Simulation summary

compound; symmetry; case; method; result; measured
Sc6SeO12; R-3, no. 148; at a temperature of 600 K; DFT-r2SCAN; "κph ∥ a 3.4 W/mK; lattice contribution to the b-axis thermal conductivity 3.4 W/mK; lattice thermal conductivity along the c axis 4.0 W/mK"; -
olivine MgFeSiO4; -; at a temperature of 300 K; r2SCAN+U; "κph 7.0 W/mK; κ_lat without phonon-isotope scattering 7.1 W/mK; lattice thermal conductivity including grain-boundary scattering (100 nm grains) 5.2 W/mK; lattice contribution to the thermal diffusivity 2.6 mm²/s; CV 2.69 MJ/(m³ K); anharmonic phonon line width in % of frequency (heat-capacity-weighted average) 1.7"; -
Ni2Co(PO4)2; P21, no. 4; at a temperature of 600 K; r2SCAN+U; "κph ∥ a 2.7 W/mK; lattice contribution to the b-axis thermal conductivity 4.0 W/mK; lattice thermal conductivity along the c axis 2.7 W/mK"; -
BaBiO2Cl; Cmcm, no. 63; at a temperature of 300 K; DFT-r2SCAN; "κph ∥ a 3.5 W/mK; lattice contribution to the b-axis thermal conductivity 1.2 W/mK; lattice thermal conductivity along the c axis 6.4 W/mK"; -
thiospinel CoRh2S4; Fd-3m; at 300 K; DFT-r2SCAN; "κph 30 W/mK; κ_lat without phonon-isotope scattering 30 W/mK; lattice thermal conductivity including grain-boundary scattering (100 nm grains) 11 W/mK; lattice contribution to the thermal diffusivity 14 mm²/s; CV 2.15 MJ/(m³ K); anharmonic phonon line width in % of frequency (heat-capacity-weighted average) 0.56"; -
SbTeI (antimony telluroiodide); C2/m, no. 12; at a temperature of 600 K; r2SCAN+rVV10; "κph 0.59 W/mK; κ_lat without phonon-isotope scattering 0.59 W/mK; lattice thermal conductivity including grain-boundary scattering (100 nm grains) 0.53 W/mK; lattice contribution to the thermal diffusivity 0.51 mm²/s; CV 1.15 MJ/(m³ K); anharmonic phonon line width in % of frequency (heat-capacity-weighted average) 6.3"; -
LiNbO3-type ZnSnO3; R3c; at 600 K; DFT-r2SCAN; "κph ∥ a 3.7 W/mK; lattice contribution to the b-axis thermal conductivity 3.7 W/mK; lattice thermal conductivity along the c axis 4.1 W/mK"; -
SnBSe3; P1, no. 1; at a temperature of 600 K; r2SCAN+rVV10; "κph ∥ a 0.90 W/mK; lattice contribution to the b-axis thermal conductivity 0.51 W/mK; lattice thermal conductivity along the c axis 0.56 W/mK"; -
CaPt(BO3)2; R-3; at 300 K; DFT-r2SCAN; "κph 15 W/mK; κ_lat without phonon-isotope scattering 15 W/mK; lattice thermal conductivity including grain-boundary scattering (100 nm grains) 8.6 W/mK; lattice contribution to the thermal diffusivity 6.1 mm²/s; CV 2.41 MJ/(m³ K); anharmonic phonon line width in % of frequency (heat-capacity-weighted average) 1.0"; -
Mn2(HPO3)F2; Pnma, no. 62; at a temperature of 300 K; r2SCAN+U; "κph ∥ a 3.5 W/mK; lattice contribution to the b-axis thermal conductivity 3.9 W/mK; lattice thermal conductivity along the c axis 3.0 W/mK"; -
MgNiO2; R-3m, no. 166; at a temperature of 600 K; r2SCAN+U; "κph ∥ a 12 W/mK; lattice contribution to the b-axis thermal conductivity 12 W/mK; lattice thermal conductivity along the c axis 9.6 W/mK"; -
SrTa4O11; P6322, no. 182; at a temperature of 300 K; DFT-r2SCAN; "κph ∥ a 1.8 W/mK; lattice contribution to the b-axis thermal conductivity 1.8 W/mK; lattice thermal conductivity along the c axis 3.4 W/mK"; -
In2SnTe; I-42d, no. 122; at a temperature of 300 K; r2SCAN+rVV10; "κph ∥ a 4.1 W/mK; lattice contribution to the b-axis thermal conductivity 4.1 W/mK; lattice thermal conductivity along the c axis 3.7 W/mK"; -
TaVO4; P2/c, no. 13; at a temperature of 300 K; r2SCAN+U; "κph ∥ a 12 W/mK; lattice contribution to the b-axis thermal conductivity 9.4 W/mK; lattice thermal conductivity along the c axis 15 W/mK"; -
InIrSe3; C2/m, no. 12; at a temperature of 600 K; DFT-r2SCAN; "κph 3.8 W/mK; κ_lat without phonon-isotope scattering 3.9 W/mK; lattice thermal conductivity including grain-boundary scattering (100 nm grains) 2.3 W/mK; lattice contribution to the thermal diffusivity 2.2 mm²/s; CV 1.76 MJ/(m³ K); anharmonic phonon line width in % of frequency (heat-capacity-weighted average) 2.2"; -
Y4C7; P21/c, no. 14; at a temperature of 300 K; DFT-r2SCAN; "κph 6.4 W/mK; κ_lat without phonon-isotope scattering 6.4 W/mK; lattice thermal conductivity including grain-boundary scattering (100 nm grains) 4.2 W/mK; lattice contribution to the thermal diffusivity 3.1 mm²/s; CV 2.06 MJ/(m³ K); anharmonic phonon line width in % of frequency (heat-capacity-weighted average) 1.4"; -
CoAuS2; P63/mmc, no. 194; at a temperature of 300 K; DFT-r2SCAN; "κph ∥ a 37 W/mK; lattice contribution to the b-axis thermal conductivity 37 W/mK; lattice thermal conductivity along the c axis 33 W/mK"; -
Sn3Se2S2; C2/m; at 300 K; r2SCAN+rVV10; "κph 1.4 W/mK; κ_lat without phonon-isotope scattering 1.5 W/mK; lattice thermal conductivity including grain-boundary scattering (100 nm grains) 1.1 W/mK; lattice contribution to the thermal diffusivity 0.94 mm²/s; CV 1.54 MJ/(m³ K); anharmonic phonon line width in % of frequency (heat-capacity-weighted average) 3.8"; -
LiCo2O4; P2/m; at 300 K; r2SCAN+U; "κph 17 W/mK; κ_lat without phonon-isotope scattering 17 W/mK; lattice thermal conductivity including grain-boundary scattering (100 nm grains) 12 W/mK; lattice contribution to the thermal diffusivity 5.6 mm²/s; CV 3.12 MJ/(m³ K); anharmonic phonon line width in % of frequency (heat-capacity-weighted average) 2.9"; -
Mg3VO4; P2/c, no. 13; at a temperature of 300 K; r2SCAN+U; "κph ∥ a 25 W/mK; lattice contribution to the b-axis thermal conductivity 20 W/mK; lattice thermal conductivity along the c axis 26 W/mK"; -
LiNbO3-type magnesium metastannate; -; at a temperature of 300 K; DFT-r2SCAN; "κph ∥ a 16 W/mK; lattice contribution to the b-axis thermal conductivity 16 W/mK; lattice thermal conductivity along the c axis 21 W/mK"; MgSnO3 (phase not stated): thermal conductivity 0.0761 W/(cm K) (317.3 K, bulk density 5.18 g/cm3, water absorption 0.26%)
Mg3Al2Se6; R3, no. 146; at a temperature of 600 K; r2SCAN+rVV10; "κph 2.1 W/mK; κ_lat without phonon-isotope scattering 2.2 W/mK; lattice thermal conductivity including grain-boundary scattering (100 nm grains) 1.5 W/mK; lattice contribution to the thermal diffusivity 1.4 mm²/s; CV 1.55 MJ/(m³ K); anharmonic phonon line width in % of frequency (heat-capacity-weighted average) 2.9"; -
CuSi2P3; Imm2, no. 44; at a temperature of 600 K; DFT-r2SCAN; "κph ∥ a 16 W/mK; lattice contribution to the b-axis thermal conductivity 12 W/mK; lattice thermal conductivity along the c axis 10 W/mK"; -
kesterite-type Ag2ZnGeS4; -; at a temperature of 300 K; DFT-r2SCAN; "κph ∥ a 0.79 W/mK; lattice contribution to the b-axis thermal conductivity 0.79 W/mK; lattice thermal conductivity along the c axis 0.66 W/mK"; -